K3Pu3SbSe8 [R-3m] by r2SCAN+rVV10 → DOS at the Fermi level (SOC included) 0.73 per eV per atom
Mg₈PtZn₂ [C2/m, monoclinic] by r2SCAN → DOS at the Fermi level (SOC included) 0.29 per eV per atom, E_coh (SOC) 2.21 eV atom⁻¹
Bi5Cu4S10 [C2/m] by r2SCAN → DOS at the Fermi level (SOC included) 0.37 per eV per atom
Yb₄Ni₁₃C₄ [Cmmm, orthorhombic] by r2SCAN → DOS at the Fermi level (SOC included) 1.37 per eV per atom
LaPtAl [Pbcm] by r2SCAN → DOS at the Fermi level (SOC included) 0.60 per eV per atom, E_coh (SOC) 5.26 eV atom⁻¹
InTe [P4/m, tetragonal] by r2SCAN+rVV10 → DOS at the Fermi level (SOC included) 0.27 per eV per atom
HfZrSb [Pnma, orthorhombic] by r2SCAN → DOS at the Fermi level (SOC included) 0.75 per eV per atom
ZrTaB₂ [Amm2, orthorhombic] by r2SCAN → DOS at the Fermi level (SOC included) 0.31 per eV per atom, E_coh (SOC) 7.16 eV atom⁻¹